Calculated properties

PBEsol run on Cs2CrF4 (I4/mmm) (remark: not the ground state) finished: maximum zone-centre vibrational frequency of the computational cell = 445.7 cm-1, largest atomic spin magnetic moment = 3.193 μ_B
r2SCAN run on RbNaBr2 (P4/nmm) finished: maximum zone-centre vibrational frequency of the computational cell = 211.7 cm-1
r2SCAN+D3(BJ) run on CaMgVI6 (P312) finished: maximum zone-centre vibrational frequency of the computational cell = 229.0 cm-1, largest atomic spin magnetic moment = 2.789 μ_B, excess enthalpy over a mechanical mixture of P-31m Mg2VI6 and P-31m Ca2VI6 = 4.916 meV atom⁻¹
PET-MAD-S 1.6 (machine-learned potential) run on Si2GeC (C2/m) finished: maximum zone-centre vibrational frequency of the computational cell = 740.8 cm-1, excess enthalpy over a mechanical mixture of C2/m SiGe and C2/m SiC = 108.3 meV atom⁻¹
r2SCAN+D3(BJ) run on AgGaP2Se2S4 (P1) finished: maximum zone-centre vibrational frequency of the computational cell = 555.4 cm-1, excess enthalpy over a mechanical mixture of C2 AgGaP2S6 and C2 AgGaP2Se6 = 3.051 meV atom⁻¹
HSE06 run on AlIn3P3Sb (Pm) finished: maximum zone-centre vibrational frequency of the computational cell = 421.0 cm-1, excess enthalpy over a mechanical mixture of Pmm2 In4P3Sb and Pmm2 Al4P3Sb = 7.262 meV atom⁻¹
MACE-MPA-0 (machine-learned potential) run on Fe4GaSn2Ge (I4mm) finished: maximum zone-centre vibrational frequency of the computational cell = 215.9 cm-1, excess enthalpy over a mechanical mixture of P4/mmm Fe4Ga3Ge and P4/mmm Fe4Sn3Ge = 11.51 meV atom⁻¹
HSE06+D3 run on Al4Se3SCl4 (P1) finished: maximum zone-centre vibrational frequency of the computational cell = 571.6 cm-1, excess enthalpy over a mechanical mixture of C2/m AlSCl and C2/m AlSeCl = 1.562 meV atom⁻¹